Simulation summary

- trigonal In4 Pt5 Sc2 [P3m1, #156]: PBEsol, quasi-harmonic to first order, at constant pressure heat capacity at constant pressure at 300 K by PBEsol 277 J/(mol K)
- cubic C4 Hf3 Nb1 [Pm-3m, #221]: DFT (PBEsol) direction-averaged CLTE at 300 K 5.702 ppm/°C, average Grüneisen parameter at 300 K 1.772, molar heat capacity at constant pressure and 300 K 152.08 J/(mol K), S_298.15 153.28 J/(mol K)
- trigonal Li3 Pb1 Tl2 [P-3m1, #164]: PBEsol, quasi-harmonic to first order, at constant pressure, with the electrons' part, if any heat capacity at constant pressure at 300 K by PBEsol 150.0 J/(mol K)
- rock salt BaS [Fm-3m, #225]: DFT (PBEsol) direction-averaged CLTE at 300 K 12.89 ppm/°C, average Grüneisen parameter at 300 K 1.442, molar heat capacity at constant pressure and 300 K 48.86 J/(mol K), S_298.15 78.66 J/(mol K) [experiment: linear thermal expansion coefficient = 12 10⁻⁶/K (cubic, 298 to 1273 K), heat capacity = 49.4 J/(mol K) (298.15 K), standard entropy = 18.7 cal/(mol K) (298.15 K, low-temperature calorimetry)]
- tetragonal As2 Co2 Na1 [I4/mmm, #139], element: Na: PET-OMat, harmonic, at constant volume, on a structure that the potential relaxed and DFT didn't lattice specific heat Cv at 298 K (harmonic phonons, ML potential) 115.5 J/(mol K)
- cubic Cr1 W1 [Pm-3m, #221]: PET-OMAD-S (machine-learned potential) direction-averaged CLTE at 300 K 6.255 ppm/°C, average Grüneisen parameter at 300 K 1.822, molar heat capacity at constant pressure and 300 K 46.16 J/(mol K), S_298.15 56.24 J/(mol K)
- hexagonal Be [P6_3/mmc, #194], at a pressure of 3 GPa: PET-OMAD-S (machine-learned potential) min. optical phonon freq. at Γ (imag. as negative) 476.9 cm-1, direction-averaged CLTE at 300 K 9.892 ppm/°C, linear thermal expansivity normal to the c-axis at 300 K 10.61 ppm/°C, linear thermal expansion coefficient parallel to the c axis at 300 K 8.463 ppm/°C, average Grüneisen parameter at 300 K 1.190, molar heat capacity at constant pressure and 300 K 15.42 J/(mol K) [experiment: Be (A3, P63/mmc) at ambient pressure: linear thermal expansion coefficient = 11 10⁻⁶/K (single crystal, along c); Be (P63/mmc) at ambient pressure: linear thermal expansion coefficient = 12.3 10⁻⁶/K (273 to 373 K), Grüneisen parameter = 1.2; Be (α, P63/mmc) at ambient pressure: heat capacity = 16.44 J/(mol K) (298 K); Be (α, hcp, P63/mmc) at ambient pressure: linear thermal expansion coefficient = 12 10⁻⁶/K (in the basal plane, 293 K)]
- rhombohedral Na3 O4 V1 [R3c, #161]: a learned potential, harmonic, on a structure that the potential relaxed and DFT didn't upper-to-lower edge frequency ratio of the lowest phonon band gap (machine-learning potential, 1 if no gap) 1.18, MLIP zero-point energy E_ZPE 61.2 meV per atom, vibrational entropy at 298 K from a machine-learning potential 183.2 J/(mol K) [experiment: Na3 O4 V1 (phase not stated): standard entropy = 189.5 J/(mol K) (298 K)]